[HSE06+SOC] Ca₂TeO₅ (C2/c, no. 15), holes: maximum S²σ/τ at 300 K = 8.1 ×10¹⁰ W/(m K² s), maximum S²σ/τ at 600 K = 23 ×10¹⁰ W/(m K² s), maximum S²σ/τ at 900 K = 33 ×10¹⁰ W/(m K² s)
[r2SCAN+rVV10] Cd₅Te₄S (R3m, no. 160): linear pressure coefficient of E_g = 22.5 meV/GPa, calculated band gap volume deformation potential = -1.01 eV, calculated slope of the minimum direct gap vs. ln(V/V_0) = -1.01 eV, bulk modulus of elasticity = 45.1 GPa
[r2SCAN+rVV10] 1T-CrTe2 (P-3m1), sheet, 2 layers: WF = 5.44 eV
[r2SCAN] barium gallium oxide (Ba₂GaO₃) (P2₁/c, no. 14): formation energy from the elements = -2.52 eV per atom
[r2SCAN] lanthanum titanium tantalum oxide (La₃Ti₂TaO₁₁) (Pmc2₁, no. 26): linear pressure coefficient of E_g = -14.5 meV/GPa, calculated band gap volume deformation potential = 1.91 eV, calculated slope of the minimum direct gap vs. ln(V/V_0) = 4.26 eV, bulk modulus of elasticity = 132 GPa
[r2SCAN] Na₂CdGe₂S₆ (Cc, no. 9): single-crystal elastic constant C44 = 16.2 GPa, single-crystal elastic constant C55 = 9.8 GPa, single-crystal elastic constant C66 = 14.4 GPa, single-crystal elastic constant C15 = 0.3 GPa, single-crystal elastic constant C25 = 3.0 GPa, single-crystal elastic constant C35 = 1.4 GPa
[r2SCAN+rVV10 with HSE06 band edges] TlLaGeSe4 (Pbca), F on Se's site, site 8c at 0.03 0.69 0.0, in the growth that favours it most: formation energy E_f of the defect with charge +1 for a Fermi level at the top of the valence band = 0.60 eV, formation energy E_f of the defect with charge -1 for a Fermi level at the top of the valence band = 2.41 eV
[HSE06+SOC] double perovskite Ba₂MgMoO₆, conduction-band electrons: S at carrier concentration 1e+18 cm⁻³ and T = 300 K = -621 μV/K, S at carrier concentration 1e+19 cm⁻³ and T = 300 K = -423 μV/K, S at carrier concentration 1e+20 cm⁻³ and T = 300 K = -231 μV/K, S at carrier concentration 1e+21 cm⁻³ and T = 300 K = -80 μV/K